Calculations on electrons in Ba4Mg(CN2)4F2 in P21/c with HSE06 with spin–orbit coupling yield a thermopower S with 1e+18 carriers/cm³ at 600 K of -683 μV K⁻¹, a thermopower S with 1e+19 carriers/cm³ at 600 K of -485 μV K⁻¹, a thermopower S with 1e+20 carriers/cm³ at 600 K of -289 μV K⁻¹ and a thermopower S with 1e+21 carriers/cm³ at 600 K of -111 μV K⁻¹.

Calculations on p-type conduction in RbCdZrF$_7$ in Cmcm with r²SCAN with spin–orbit coupling (remark: The holes are so heavy that they may hop rather than move in bands, which the calculation assumes) yield a thermopower S with 1e+18 carriers/cm³ at 600 K of 811 μV K⁻¹, a thermopower S with 1e+19 carriers/cm³ at 600 K of 613 μV K⁻¹, a thermopower S with 1e+20 carriers/cm³ at 600 K of 414 μV K⁻¹ and a thermopower S with 1e+21 carriers/cm³ at 600 K of 210 μV K⁻¹.

Calculations on electrons in Sr2Te3O8 in C2/c with r²SCAN with spin–orbit coupling yield a thermopower S with 1e+18 carriers/cm³ at 600 K of -707 μV K⁻¹, a thermopower S with 1e+19 carriers/cm³ at 600 K of -509 μV K⁻¹, a thermopower S with 1e+20 carriers/cm³ at 600 K of -311 μV K⁻¹ and a thermopower S with 1e+21 carriers/cm³ at 600 K of -119 μV K⁻¹.

With r²SCAN with spin–orbit coupling, we obtain for p-type conduction in Y$_3$Mg$_2$Sb$_3$O$_{14}$ in R-3m a thermopower S with 1e+18 carriers/cm³ at 600 K of 799 μV K⁻¹, a thermopower S with 1e+19 carriers/cm³ at 600 K of 600 μV K⁻¹, a thermopower S with 1e+20 carriers/cm³ at 600 K of 402 μV K⁻¹ and a thermopower S with 1e+21 carriers/cm³ at 600 K of 204 μV K⁻¹.

Calculations on conduction-band electrons in MgBeSi$_2$P$_4$ in I-4 with HSE06 with spin–orbit coupling yield a thermopower S with 1e+18 carriers/cm³ at 600 K of -485 μV K⁻¹, a thermopower S with 1e+19 carriers/cm³ at 600 K of -294 μV K⁻¹, a thermopower S with 1e+20 carriers/cm³ at 600 K of -152 μV K⁻¹ and a thermopower S with 1e+21 carriers/cm³ at 600 K of -65 μV K⁻¹.

Calculations on conduction-band electrons in Cd$_2$P$_3$Cl in C2/c with HSE06 with spin–orbit coupling yield a thermopower S with 1e+18 carriers/cm³ at 600 K of -519 μV K⁻¹, a thermopower S with 1e+19 carriers/cm³ at 600 K of -323 μV K⁻¹, a thermopower S with 1e+20 carriers/cm³ at 600 K of -146 μV K⁻¹ and a thermopower S with 1e+21 carriers/cm³ at 600 K of -34 μV K⁻¹.

With r²SCAN with spin–orbit coupling, we obtain for p-type conduction in Ba$_2$CdUO$_6$ in Fm-3m a thermopower S with 1e+18 carriers/cm³ at 600 K of 741 μV K⁻¹, a thermopower S with 1e+19 carriers/cm³ at 600 K of 542 μV K⁻¹, a thermopower S with 1e+20 carriers/cm³ at 600 K of 346 μV K⁻¹ and a thermopower S with 1e+21 carriers/cm³ at 600 K of 162 μV K⁻¹.

Calculations on conduction-band electrons in BaTiGe$_2$O$_7$ in C2 with HSE06 with spin–orbit coupling (remark: The electrons are so heavy that they may hop rather than move in bands, which the calculation assumes) yield a thermopower S with 1e+18 carriers/cm³ at 600 K of -797 μV K⁻¹, a thermopower S with 1e+19 carriers/cm³ at 600 K of -599 μV K⁻¹, a thermopower S with 1e+20 carriers/cm³ at 600 K of -400 μV K⁻¹ and a thermopower S with 1e+21 carriers/cm³ at 600 K of -198 μV K⁻¹.